In<sub>3</sub>Se in Imma
functional: r²SCAN+rVV10
R(450 nm): 57 %
R(550 nm): 58 %
R(633 nm): 57 %
R(650 nm): 57 %

ZnInSn<sub>2</sub> in P4/mmm
functional: r²SCAN
R(450 nm): 89 %
R(550 nm): 88 %
R(633 nm): 87 %
R(650 nm): 88 %